Crystal; Symmetry; Theory; Result
Ba3Mn2IrO9; R-3m; r2SCAN; "unit-cell volume (hexagonal axes) 598.5 Å³; number of formula units Z 3"
K2CuAgHf2Te6; Amm2; PBEsol; "unit-cell volume 687.4 Å³; number of formula units Z 2"
TaNbN; P4/nmm; PBEsol; "unit-cell volume 76.97 Å³; number of atoms in the cell 6"
PbSnO2; Cmc21; r²SCAN+rVV10; "unit-cell volume 285.8 Å³; number of formula units Z 4"
TaPt9Sn2; P4/mmm; r2SCAN; unit-cell volume (12 atoms) 193.6 Å³
MgBr2; R-3m; LDA; unit-cell volume (hexagonal axes, 9 atoms) 225.7 Å³
Hf2Au; I4/mmm; r2SCAN; "unit-cell volume 121.1 Å³; number of atoms in the cell 6; volume per atom 20.19 Å³"
manganese aluminum boride MAB phase; Cmmm; PBE; "unit-cell volume 90.62 Å³; number of formula units Z 2"
Zn4CdS4Se; Cm; Stillinger-Weber (force field); "unit-cell volume 429.2 Å³; number of atoms in the cell 20"
BaZnCO3F2; P63/m; SevenNet-0 (machine-learned potential); "unit-cell volume 212.4 Å³; number of formula units Z 2"
GaBN2; Aem2; rev-vdW-DF2; unit-cell volume (Z = 4) 174.3 Å³
SnGe2Si5; I-42m; r²SCAN50; "unit-cell volume 348.4 Å³; number of formula units Z 2"